DFT results

Fe2P-type barium iodide by TPSS -> calculated band gap 3.2 eV
Ca<sub>3</sub>WO<sub>6</sub>(001) [P2<sub>1</sub>/c] on an AlNbO<sub>4</sub>(001) [C2/m] substrate by r2SCAN+rVV10 -> work of separation 1.33 J/m², shortest distance across 1.83 Å, interface dipole -1.49 eV
TiRu<sub>2</sub>Ge (P4/mmm, tetragonal) by PBEsol -> bulk modulus 247 GPa
RbNpN<sub>2</sub> (C2/m, monoclinic) by r2SCAN shifted to the HSE06 gap -> refractive index at 589 nm (at 24° from c) 2.14, refractive index at 589 nm (along b) 2.35, refractive index at 589 nm (at 12° from a) 3.14
tungsten diboride (WB<sub>2</sub>) (R-3m, rhombohedral), Ti<sub>W</sub> defect, 12.5% Ti by OFR2 -> density of states within about 0.4 eV of the Fermi level 0.267 states/eV per atom
Ca5Mg4Rh4 (I4/m) by r2SCAN -> resistivity times mean free path along worst axis 28.1 ×10⁻¹⁶ Ω m²
Ir6CuBeGa4 (P4mm) by r2SCAN -> density 15.80 g/cm³, cohesive energy 5.55 eV/atom, states at Fermi level 0.259 per eV per atom
Na<sub>2</sub>TlCrCl<sub>8</sub> (P2/m, monoclinic) by r2SCAN+U+rVV10 shifted to the HSE06 gap -> refractive index at long wavelengths 1.90, electronic permittivity 3.63, refractive index at 589 nm 1.99, birefringence at long wavelengths 0.120, birefringence at 589 nm 0.138, onset of direct absorption at 1 per μm 2.84 eV
RbNaFeCl<sub>4</sub> (P2<sub>1</sub>, monoclinic) by HSE06 -> calculated least direct gap 3.76 eV
CaSn<sub>2</sub>S<sub>3</sub> (P-3m1, trigonal) by PBEsol -> mean electron mass 0.19 m_e
Zr<sub>5</sub>Ta (P-62m, hexagonal) by EAM (force field) (remark: doubtful: the cell is unstable against strain in DFT) -> elastic constant C44 28.85 GPa, Poisson's ratio (Hill average) 0.366, longitudinal speed of sound in a polycrystal 4.271 km/s, transverse speed of sound in a polycrystal 1.961 km/s, elastic Debye temperature 233.6 K
LiAc4AuO8 (Cmmm) by r2SCAN -> electrons per atom (filled shells, O 2p) 4.8, band centre from the valence band top (filled shells, O 2p) -1.45 eV
MgTiSi2O7 (C2) by r2SCAN -> volume 11 Å³/atom
Ba<sub>3</sub>Pd<sub>2</sub>Zn<sub>4</sub> (C2/m, monoclinic) by r2SCAN -> width of hyperbolic range 0.00 eV, mean interband ε2 from 800 to 2500 nm 35
Ti<sub>6</sub>AlP<sub>2</sub> (P-62m, hexagonal) by r2SCAN -> width of hyperbolic range 0.00 eV, mean interband ε2 from 800 to 2500 nm 40
Mg<sub>4</sub>As<sub>2</sub>O<sub>9</sub> (P-3c1, trigonal) by r2SCAN -> bulk modulus 166 GPa
Ca<sub>4</sub>(CN<sub>2</sub>)N<sub>2</sub> (Pnma, orthorhombic), hole-type charge carriers by r2SCAN + spin-orbit coupling -> Seebeck coefficient at 300 K (doping 1e+18 per cm³) 711 μV/K, Seebeck coefficient at 300 K (doping 1e+19 per cm³) 512 μV/K, Seebeck coefficient at 300 K (doping 1e+20 per cm³) 314 μV/K, Seebeck coefficient at 300 K (doping 1e+21 per cm³) 117 μV/K
Mg3Ir2Ga7 (C2/c) by r2SCAN -> mean Bader charge (Mg) 1.59 e, mean Bader charge (Ir) -2.03 e, mean Bader charge (Ga) -0.10 e
CaSn<sub>4</sub>Te<sub>5</sub> (Immm, orthorhombic), at 300 K by r2SCAN+rVV10 -> median speed (heat carriers along the best direction) 1.3 km/s, median lifetime (heat carriers along the best direction) 1.7 ps
Cs2Hg3Sn2S8 (P-1) by r2SCAN+rVV10 -> gap slope with pressure -9.6 meV/GPa, calculated gap slope with log volume 0.19 eV, calculated least direct gap slope with log volume -0.40 eV, hydrostatic bulk modulus 20.4 GPa
BaBe2N2 (I4/mcm), at 600 K by r2SCAN -> median speed (heat carriers along the worst direction) 2.5 km/s, median lifetime (heat carriers along the worst direction) 4.2 ps
Mg<sub>2</sub>Fe<sub>3</sub>Sn (R-3m, rhombohedral) by r2SCAN -> shear modulus 52.3 GPa, Young's modulus 131 GPa, Poisson ratio 0.26, density 5.62 g/cm³, hydrostatic bulk modulus 89.7 GPa, universal anisotropy index 0.11
indium(I) selenide (In<sub>2</sub>Se) (Pnnm, orthorhombic), (100)-oriented surface, top layer In, then Se and In by r2SCAN+rVV10 -> outer atoms move out from slab middle (In) -0.85 Å
RaCu2Cl6 (Immm) by HSEsol (remark: doubtful: it relaxed to a cell whose proportions differ from the given one's by over 8%) -> density of states within about 0.2 eV of the Fermi level 0.151 states/eV per atom
BaYCuTe<sub>2</sub>Se (Cmcm, orthorhombic), Fe<sub>Cu</sub> defect by r2SCAN+rVV10 with HSE06 band edges -> emission width at 300 K (hole capture at charge 0) 0.29 eV
MgLaNdCoCd (Pmmm, orthorhombic), 1 + 1 superlattice by PBEsol -> density of states within about 0.4 eV of the Fermi level 1.827 states/eV per atom, spin polarisation near the Fermi level 59.72 %, largest spin moment on one atom 3.075 μB
WNi5Ir6 (Immm) by r2SCAN -> net spin moment (with spin-orbit coupling) 1.22 μB per formula unit
Ta<sub>3</sub>Ge (I-4, tetragonal) by r2SCAN (remark: without LO-TO splitting) -> top optical phonon 279 cm-1
Sc<sub>4</sub>Ge<sub>2</sub>N (I4/mmm, tetragonal) by r2SCAN -> bulk modulus 105 GPa
InVO<sub>2</sub>(SeO<sub>3</sub>)<sub>2</sub> (Pm, monoclinic) by r2SCAN -> mean electron mass 3.60 m_e
As<sub>2</sub>TeSe<sub>2</sub> (C2/m, monoclinic), hole-type charge carriers by HSE06 + spin-orbit coupling -> highest power factor over relaxation time (300 K) 10 ×10¹⁰ W/(m K² s), highest power factor over relaxation time (600 K) 25 ×10¹⁰ W/(m K² s), highest power factor over relaxation time (900 K) 40 ×10¹⁰ W/(m K² s)
Ca3BN3 (P4/mmm) by HSE06 -> net moment 0.0 μB/atom